First-principles data

1. PtSiS in P213: r2SCAN average sound velocity v_m 3.61 km s⁻¹, maximum speed of sound in any direction 6.14 km s⁻¹, min. single-crystal sound speed (all directions) 2.95 km s⁻¹, characteristic acoustic impedance of the polycrystalline material 49.4 MRayl, Cahill–Watson–Pohl κ_L,min at T = 300 K 0.93 W/mK
2. CsTlPo2 in I4/mcm: r²SCAN+rVV10 average sound velocity v_m 1.16 km s⁻¹, maximum speed of sound in any direction 2.20 km s⁻¹, min. single-crystal sound speed (all directions) 0.97 km s⁻¹, characteristic acoustic impedance of the polycrystalline material 14.6 MRayl, Cahill–Watson–Pohl κ_L,min at T = 300 K 0.19 W/mK
3. RbAgTa2O6 in Fm-3m: r2SCAN average sound velocity v_m 4.19 km s⁻¹, maximum speed of sound in any direction 7.27 km s⁻¹, min. single-crystal sound speed (all directions) 3.37 km s⁻¹, characteristic acoustic impedance of the polycrystalline material 56.7 MRayl, Cahill–Watson–Pohl κ_L,min at T = 300 K 1.20 W/mK
4. Cu2SiS3 in Imm2: r2SCAN average sound velocity v_m 3.43 km s⁻¹, maximum speed of sound in any direction 6.39 km s⁻¹, min. single-crystal sound speed (all directions) 2.43 km s⁻¹, characteristic acoustic impedance of the polycrystalline material 23.6 MRayl, Cahill–Watson–Pohl κ_L,min at T = 300 K 0.88 W/mK
5. KBaGaTe5 in I4/mcm: r²SCAN+rVV10 average sound velocity v_m 1.90 km s⁻¹, maximum speed of sound in any direction 3.48 km s⁻¹, min. single-crystal sound speed (all directions) 1.49 km s⁻¹, characteristic acoustic impedance of the polycrystalline material 16.4 MRayl, Cahill–Watson–Pohl κ_L,min at T = 300 K 0.34 W/mK
6. VCoGa8 in Pm-3m: r2SCAN (remark: metallic, and in good metals electrons carry most of the heat) average sound velocity v_m 3.55 km s⁻¹, maximum speed of sound in any direction 5.50 km s⁻¹, min. single-crystal sound speed (all directions) 3.04 km s⁻¹, characteristic acoustic impedance of the polycrystalline material 34.4 MRayl, Cahill–Watson–Pohl κ_L,min at T = 300 K 0.88 W/mK
7. NiAsP7 in C2/m: r²SCAN+rVV10 average sound velocity v_m 3.84 km s⁻¹, maximum speed of sound in any direction 7.66 km s⁻¹, min. single-crystal sound speed (all directions) 2.93 km s⁻¹, characteristic acoustic impedance of the polycrystalline material 20.4 MRayl, Cahill–Watson–Pohl κ_L,min at T = 300 K 0.91 W/mK